Task: estimate the r2SCAN+U result for NiFe₃V₂P₆O₂₄ (P1).
Answer: mean atomic volume 11.7 Å³ per atom

Task: estimate the r2SCAN+rVV10 result for SnSbBS₄ (P2₁).
Answer: 2p orbital population per B atom (occupied states) 2.3, 3p orbital population per S atom (occupied states) 4.5 and occupied S 3p band centre relative to the VBM -2.89 eV

Task: estimate the r2SCAN+rVV10 result for RaTeSe₂ (Pm).
Answer: unscreened plasma frequency 1.65 eV, root-mean-square Fermi velocity 7.90 ×10⁵ m/s, ρλ 158 ×10⁻¹⁶ Ω m², minimum plasma energy ħω_p 0.30 eV, maximum Drude plasma frequency 2.77 eV and ρλ along the most favorable axis 57.9 ×10⁻¹⁶ Ω m²

Task: estimate the r2SCAN+rVV10 result for C5H11Cl3GaN (P-1).
Answer: closest N–H contact distance 1.03 angstrom, closest H–C contact distance 1.09 angstrom, closest N–Ga contact distance 1.98 angstrom and closest Ga–Cl contact distance 2.16 angstrom

Task: estimate the hybrid DFT (HSE06) result for CuGdFrS₃ (Cmcm).
Answer: calculated Eg^dir 0.83 eV

Task: estimate the DFT (r2SCAN) result for NbTaCa₂N₄ (P2/m).
Answer: mean Bader charge on calcium atoms 1.38 e, mean Bader charge on tantalum atoms 2.36 e, mean Bader charge on niobium atoms 2.10 e and mean Bader charge on nitrogen atoms -1.80 e

Q: What does r2SCAN+rVV10 give for Rb3Ce2PaS6 (C2/m)?
A: The mean atomic volume is 29.0 Å³ per atom.

Q: What does r2SCAN+rVV10 with HSE06 band edges give for the Se_Si defect in GeSiSe₃ (C2/m) (remark: further charges may be stable)?
A: The (1-/2-) double acceptor level above the valence band is 0.71 eV and the (1-/2-) double acceptor level below the conduction band is 0.83 eV.

Task: estimate the G₀W₀@r2SCAN result for Al4Si (R-3m).
Answer: hot-electron lifetime at 2 eV (G0W0) 12.2 fs, inelastic mean free path (IMFP) of 2 eV electrons from G₀W₀ 18.7 nm, inelastic mean free path (IMFP) of 5 eV electrons from G₀W₀ 4.2 nm, τh at 2 eV (G₀W₀) 13.0 fs and G0W0 hole inelastic mean free path at 2 eV 17.1 nm

Task: estimate the DFT (r2SCAN) result for Pt6GaGe (I-42m).
Answer: N(EF) with SOC 0.58 per eV per atom

Task: estimate the r2SCAN with HSE06 band edges result for the Hᵢ defect in AgLa₂P₂O (C2/m) (growth conditions giving the lowest defect formation energy).
Answer: formation energy in the +1 charge state with the Fermi level at the valence band maximum 1.29 eV and formation energy in the -1 charge state with the Fermi level at the valence band maximum 1.78 eV

Q: What does DFT (r2SCAN) give for Al₈Co₂Nd (Pbam)?
A: The ΔEf is -0.44 eV per atom.

Q: What does r2SCAN+rVV10 with HSE06 band edges give for a film of BaAgSb(101̄2) on RbTmS₂(101̄1) (remark: 4f levels left out)?
A: The valence-band edge of BaAgSb above that of RbTmS₂ is 3.01 eV and the conduction-band edge of BaAgSb above that of RbTmS₂ is 0.184 eV.

Q: What does r2SCAN+rVV10 give for InTmBa₂Se₅ (Cmc2₁) (300 K)?
A: The median group velocity vg of the heat carriers in the direction of maximum thermal conductivity is 1.3 km/s and the κ-weighted median phonon lifetime for transport along the most conductive direction is 11 ps.

Q: What does DFT (r2SCAN) give for Co₂MnTi (P4/mmm)?
A: The closest Mn–Co contact distance is 2.53 angstrom and the closest Ti–Co contact distance is 2.53 angstrom.

Task: estimate the DFT (r2SCAN) result for AlPtLi₃ (R3m).
Answer: net spin moment 0.00 μ_B/atom

Task: estimate the r2SCAN+rVV10 result for BiPdSb (F4̄3m).
Answer: small-sphere absorption in water over the 400–700 nm range 14 μm²/μm³ and small-sphere absorption in water over the 700–1350 nm range 3.0 μm²/μm³

Task: estimate the RPA+ on r2SCAN's orbitals result for H interstitial migration in In₂O₃ (indium sesquioxide) (bixbyite, charge state +1) (remark: this method missed its lab check).
Answer: Em (3D) 0.89 eV

Task: estimate the r2SCANh result for Ti₁₂La₁₄O₄₅ (P1).
Answer: calculated Eg (with SOC) 4.02 eV, ρ_calc 6.17 g/cm³ and decomposition energy ΔEd (compound minus competing phases) 34 meV atom⁻¹

Task: estimate the DFT (r2SCAN) result for GaIr₂Mg (Fm3̄m).
Answer: interband ε2 at 3 eV 13 and interband ε2 at 5 eV 6.7

Task: estimate the DFT (r2SCAN) result for KBa2Ta3O10 (P4/mmm).
Answer: magnitude of CQ(Ba) 18.7 MHz and highest nuclear quadrupole resonance frequency of barium 9.33 MHz

Task: estimate the HSE06 with spin–orbit coupling result for electrons in YCuHfS4 (Imma).
Answer: largest ratio of power factor to scattering time at 300 K with a thermopower of at least 100 μV/K in magnitude 2.2 ×10¹⁰ W/(m K² s), largest ratio of power factor to scattering time at 600 K with a thermopower of at least 100 μV/K in magnitude 6.2 ×10¹⁰ W/(m K² s) and largest ratio of power factor to scattering time at 900 K with a thermopower of at least 100 μV/K in magnitude 16 ×10¹⁰ W/(m K² s)

Q: What does mTASK give for YHSSe (P2₁/m) (remark: doubtful)?
A: The harmonic mean of the directional hole effective masses is 0.566 m₀.

Task: estimate the DFT (r2SCAN) result for HfMg₆O₈ (Fm3̄m).
Answer: calculated Eg^dir 5.35 eV and calculated Eg (with SOC) 5.25 eV

Q: What does r2SCAN+rVV10 give for YB₆(110) grown on InGa₃N₄(010) [wurtzite (11-20)]?
A: The minimum atom–atom distance between film and substrate is 1.48 angstrom and the interface dipole is 0.770 eV.

Q: What does DFT (r2SCAN) give for MoO₂ (molybdenum(IV) oxide) (Pnma)?
A: The bulk elastic modulus is 216 GPa.

Task: estimate the r2SCAN+U result for LiMo₃O₁₆P₃ (P1̄).
Answer: volume scaling exponent of the magnetic moment 0.14 and bulk modulus (K) 53.6 GPa

Q: What does DFT (r2SCAN) give for CuAgGa4 (P4/mmm)?
A: The unscreened Drude plasma energy is 7.50 eV, the lowest principal unscreened plasma frequency is 6.53 eV, the lowest plasmon energy is 13.66 eV, the quasi-static Q_LSPR (−ε1/ε2) at 633 nm is 0.51, the αs (opaque sample) is 22 % and the VLT (10 nm film) is 11 %.

Task: estimate the DFT (PBEsol) result for ordered Mg₀.₂₅Zn₀.₇₅Te (P4̄3m) (biaxial ε∥ = -3%, (110) plane).
Answer: lowest zone-center optical phonon frequency (negative if imaginary) 45.07 1/cm

Q: What does DFT (r2SCAN) give for Ru₁₂Hf₂P₇ (P6̄)?
A: The closest Ru–P contact distance is 2.22 angstrom and the closest Hf–P contact distance is 2.89 angstrom.

Task: estimate the DFT (r2SCAN) result for a (100)-oriented surface of NiYSi (Pnma) (Y termination above NiSi).
Answer: outward displacement of the outermost Y atoms relative to the slab centre -0.21 angstrom

Q: What does r2SCAN+rVV10 give for K3Bi5Cu2S10 (Pnnm)?
A: The ΔEf is -0.71 eV per atom.